* BaHgAsH [P4/nmm, no. 129]: DFT-HSE06 (remark: doubtful: it relaxed to a cell whose proportions differ from the given one's by over 8%) lowest optical phonon at the zone centre (negative if imaginary) -29.99 cm⁻¹
* AuCu5In2 [I4/mmm, no. 139]: DFT-PBEsol lowest optical phonon at the zone centre (negative if imaginary) -28.79 cm⁻¹
* ordered Ba0.5Sr0.5PtGe3 [Amm2, no. 38], -1.5% uniaxial strain along [001]: DFT-PBEsol lowest optical phonon at the zone centre (negative if imaginary) 82.62 cm⁻¹
* ordered Sn0.5Ge0.5 [P3m1, no. 156], +1.5% biaxial strain in the (11-20) plane, other dimensions held: GFN1-xTB (tight binding) lowest optical phonon at the zone centre (negative if imaginary) 25.34 cm⁻¹